Calculated properties

Crystal & Space group & Functional & Remark & Result \\
\hline
Na2CuSi4O10 & P-1 & r2SCAN+U & - & magnetic moment 0.00 μB/formula unit \\
MnFe$_{6}$Ge & P$\bar{6}$m2, no. 187 & PBEsol & doubtful & total magnetic moment per formula unit 5.71 Bohr magnetons \\
NiCu$_{2}$In$_{4}$Sn$_{2}$ & P$\bar{3}$m1, no. 164 & PBEsol & - & magnetic moment 0.00 μB/formula unit \\
MgOsF$_{6}$ & R$\bar{3}$, no. 148 & r²SCAN & - & magnetic moment 2.0 μB/formula unit \\
LiFeGeO$_{4}$ & P6$_{2}$22, no. 180 & PBE+U & another spin order may be lower & total spin moment per formula unit 1.67 μB \\
SrCa$_{2}$GeN & P4/mmm, no. 123 & r²SCAN & - & total magnetic moment per formula unit 0.00 μB \\
Rb$_{2}$Sr$_{3}$I$_{8}$ & C2/m, no. 12 & r²SCAN & - & total spin moment 0.00 μB per formula unit \\
BaSnSb2 & I4/mcm & r²SCAN & - & magnetic moment per formula unit 0.00 μB \\
RbScPo$_{2}$ & R$\bar{3}$m, no. 166 & HSE06 & - & magnetic moment per formula unit 0.00 μB \\
AlZr$_{3}$Ti$_{5}$WO$_{20}$ & P1, no. 1 & r²SCAN & - & net moment 0.00 μB/formula unit \\
Ca7ZrTi8N16 & P4mm & r²SCAN & - & total spin moment 0.00 μB per formula unit \\
SrFeTeO$_{6}$ & C2, no. 5 & r²SCAN & - & total magnetic moment 0.00 μB per formula unit \\
Th3SiC & Cmcm & r²SCAN & - & magnetic moment 0.00 μB per formula unit \\
FeVO(PO$_{4}$) & C2/c, no. 15 & r2SCAN+U & - & magnetic moment per formula unit 2.0 μB \\
BaNbF6 & R-3 & r²SCAN & the magnetic order is undecided & total spin moment per formula unit 1.00 μB \\
Hf$_{2}$AuSb$_{3}$ & P$\bar{4}$m2, no. 115 & r²SCAN & - & magnetic moment per formula unit 0.00 μB \\